## VNbP2 in Pmc21, on the lattice of VWP2
PBEsol+DMFT results
γ: 3.928 mJ/(mol K²)

## AlCuRu₂ in No. 47
PBEsol+DMFT results
γ: 16.656 mJ/(mol K²)

## NiTaP in No. 187, with the lattice vectors of HfNiP
PBEsol+DMFT results
γ: 1.050 mJ/(mol K²)

## Ta3Pd in Pm-3n
PBEsol+DMFT results
γ: 8.196 mJ/(mol K²)